Ti2Pt2GeSi in P-4m2 was studied in PBEsol on HSE06 bands + spin-orbit coupling, where its hole mobility perpendicular to the c axis at 300 K equals 73.29 cm²/Vs, its hole mobility μ_h along [001] at 300 K equals 73.39 cm²/Vs, its in-plane averaged hole mobility μ_h (strained plane, T = 300 K) equals 73.29 cm²/Vs and its p-type carrier mobility at 300 K, perpendicular to the plane of applied strain equals 73.39 cm²/Vs.